Task: estimate the DFT-r2SCAN result for Ti3FeAs2 (space group P-4m2).
Answer: mean Bader atomic volume of titanium 10.9 Å3, mean Bader atomic volume of iron 13.8 Å3 and mean Bader atomic volume of arsenic 22.0 Å3

Task: estimate the r2SCAN+rVV10 with HSE06 band edges result for the 1L-GeS/ZrN(100) interface (remark: the sheet didn't stay whole; this method failed a lab check: a barrier's change between two contacts, against spectra).
Answer: Schottky barrier height for electrons 0.365 eV and Schottky barrier height for holes 2.035 eV

Task: estimate the HSE06 + SOC result for holes in C4H12F2Ga2N2O8P2 (space group P-1) (remark: The holes are so heavy that they may hop rather than move in bands, which the calculation assumes).
Answer: 300 K Seebeck coefficient when doped to 1e+18 carriers per cubic centimeter 769 μV K⁻¹, 300 K Seebeck coefficient when doped to 1e+19 carriers per cubic centimeter 571 μV K⁻¹, 300 K Seebeck coefficient when doped to 1e+20 carriers per cubic centimeter 372 μV K⁻¹ and 300 K Seebeck coefficient when doped to 1e+21 carriers per cubic centimeter 174 μV K⁻¹

Q: What does Meep, on r2SCAN+U with the gap of HSE06 give for gadolinium vanadate (GdVO4) (space group I41/amd)?
A: The polarization contrast ratio of the wire grid at a wavelength of 248 nm is 3.5 dB and the WGP transmittance T at λ = 248 nm is 89 %.

Task: estimate the r2SCAN+rVV10 result for Fr2LiAlAs2 (space group Ibam).
Answer: E_above_hull 0.0 meV per atom, ρ 5.83 g cm⁻³ and E_form (SOC) -0.761 eV/atom

Task: estimate the r2SCAN+U shifted to the HSE06 gap result for BaYFe2O5 (space group P4/mmm).
Answer: optical absorption edge at 10 μm⁻¹ (direct transitions only) 1.67 eV and photovoltaic efficiency limit of a 0.5 μm film from direct optical transitions 28.2 %

Task: estimate the r2SCAN + SOC result for electron carriers in stillwellite-type strontium borophosphate.
Answer: 300 K Seebeck coefficient when doped to 1e+18 carriers per cubic centimeter -403 μV K⁻¹, 300 K Seebeck coefficient when doped to 1e+19 carriers per cubic centimeter -212 μV K⁻¹ and 300 K Seebeck coefficient when doped to 1e+20 carriers per cubic centimeter -68 μV K⁻¹

Task: estimate the DFT-HSE06 result for a neutral Rh-on-Mg antisite in MgTiRh4Zn2 (space group P4/mmm) (32-atom cell).
Answer: density of states within about 0.4 eV of the Fermi energy 0.339 states/eV per atom

Q: What does r2SCAN+rVV10 give for AuCrSnTe5 (space group Cm)?
A: The volume is 28.8 Å^3/atom.

Q: What does r2SCAN+rVV10 with HSE06 band edges give for the hexagonal Nb2AlC(0001)/tetragonal WO3(001) interface (remark: this method failed a lab check: a barrier's change between two metals on one substrate)?
A: The Schottky barrier height for electrons is -0.96 eV and the Schottky barrier height for holes is 2.63 eV.

Q: What does DFT-r2SCAN give for TiMnCo2Pt2Al2 (space group P-4m2)?
A: The μ0M is 0.75 T and the spin polarization at the Fermi level is 100 %.

Task: estimate the DFT-r2SCAN result for LaHfZr4GeNbO16 (space group P21).
Answer: bulk modulus K 180 GPa

Task: estimate the DFT-r2SCAN result for KRbAl2S4 (space group Pm) (remark: without LO-TO splitting).
Answer: highest Γ-point phonon frequency 539 cm-1

Task: estimate the B1WC result for Hg2Zn2S3Se (space group Cm).
Answer: computed largest energy gap near the Fermi level 1.315 eV and computed gap between the highest occupied and lowest unoccupied levels 1.315 eV

Q: What does DFT-r2SCAN give for Ca2ScAlS5 (space group Cmc21)?
A: The maximum polar LO phonon wavenumber is 537 cm-1.

Task: estimate the DFT-r2SCAN result for LaMg2ZnP3 (space group P63/mmc).
Answer: bulk modulus K 68 GPa

Q: What does DFT-r2SCAN give for the random-alloy phase of ZnSn0.75Si0.25P2 (space group I-42d)?
A: The enthalpy of mixing is 13.3 meV per atom, the alloy interaction parameter is 0.284 eV per shared site, the ρ is 4.28 g cm⁻³ and the excess volume over the linear Vegard interpolation between end members is 0.0 %.

Q: What does r2SCAN+U give for MnV4O12 (space group P1)?
A: The magnetic moment per atom is 0.00 μB per atom.

Q: What does DFT-r2SCAN give for the (0001) surface of AlB2-type MgB2 (space group P6/mmm) (ending in half a plane of Mg over 2 B)?
A: The Mg surface-atom displacement along the outward normal, referenced to the slab center is -0.22 angstrom.

Task: estimate the r2SCAN + SOC result for Cd3Te2Se (space group Cc) (remark: The undoped crystal's own electrons and holes change the coefficient by 10 μV/K or more up to 10¹⁸ per cm³ at 900 K, and the second set's often at heavier doping and lower temperature too. Those values hang on the gap, and on giving electrons and holes the same relaxation time. r2SCAN usually makes a gap too narrow. HSE06 gives these bands a gap of 1.23 eV).
Answer: undoped Seebeck coefficient α at 600 K (scattering rate ∝ DOS) -739 μV K⁻¹ and undoped Seebeck coefficient α at 900 K (scattering rate ∝ DOS) -487 μV K⁻¹

Task: estimate the DFT-PBEsol result for Mo3WTi2C6 (space group P-3m1).
Answer: enthalpy of formation -0.31 eV/atom

Q: What does DFT-r2SCAN give for Sc4As2PS (space group P2/m)?
A: The average Bader charge of Sc is 1.69 e, the average Bader charge of As is -1.71 e, the average Bader charge of P is -1.82 e and the average Bader charge of S is -1.50 e.

Q: What does DFT-r2SCAN give for Ti6In2S (space group P-62m)?
A: The elastic tensor component C11 is 172 GPa, the elastic tensor component C12 is 75.3 GPa, the elastic tensor component C13 is 102 GPa, the elastic tensor component C33 is 149 GPa and the elastic tensor component C44 is 75.9 GPa.

Q: What does DFT-r2SCAN give for Be2InSi2N5 (space group C2)?
A: The ρ is 4.51 g cm⁻³, the decomposition energy ΔEd (compound minus competing phases) is 113 meV per atom and the E_coh is 5.35 eV/atom.

Q: What does r2SCAN+rVV10 give for InPa2Se6 (space group C2/m)?
A: The indium 5s density of states at the Fermi energy per eV per indium atom is 0.040, the indium 5p density of states at the Fermi energy per eV per indium atom is 0.012, the protactinium 6d density of states at the Fermi energy per eV per protactinium atom is 0.062, the protactinium 5f density of states at the Fermi energy per eV per protactinium atom is 1.11 and the selenium 4p density of states at the Fermi energy per eV per selenium atom is 0.025.

Q: What does r2SCAN+rVV10 give for Fe substituting for Ni (site 2 of 7) in PdNi7Ge4 (space group Pm) (1 in 14)?
A: The density of states within about 0.4 eV of the Fermi energy is 0.470 states/eV per atom.

Task: estimate the r2SCAN+rVV10 result for CaSn2GeTe4 (space group P2/m).
Answer: a-axis hole effective mass 0.31 m_e, hole effective mass along the b axis 0.37 m_e and effective mass of holes along c* 0.41 m_e

Task: estimate the r2SCAN+rVV10 result for ordered La4Sb1.5As1.5 (space group C2).
Answer: nearest-neighbour La–As distance 3.01 angstrom and nearest-neighbour La–Sb distance 3.19 angstrom

Task: estimate the DFT-r2SCAN result for Ti6CP2 (space group C2/m).
Answer: ħω_p (intraband, unscreened) 3.00 eV, minimum Drude plasma frequency over polarization directions 2.14 eV, lowest plasmon energy ħω_pl 19.76 eV, fraction of incident sunlight absorbed by an opaque specimen 47 %, visible transmittance T_vis at a film thickness of 10 nm 23 % and energy width ΔE of the hyperbolic window 0.00 eV

Q: What does DFT-r2SCAN give for Ni16GeP5 (space group P-1)?
A: The nearest-neighbour Ni–P distance is 2.17 angstrom and the nearest-neighbour Ni–Ge distance is 2.37 angstrom.

Task: estimate the r2SCAN+rVV10 with HSE06 band edges result for Pnma Sb2Se3(100) on Fdd2 Sr3As4(110).
Answer: band offset VBM(film) − VBM(substrate) -0.70 eV and band offset CBM(film) − CBM(substrate) -0.49 eV

Q: What does DFT-HSE06 give for Mg14NiAlO16 (space group Pmmm)?
A: The magnitude of the largest Ni magnetic moment within atomic spheres is 0.93 μ_B.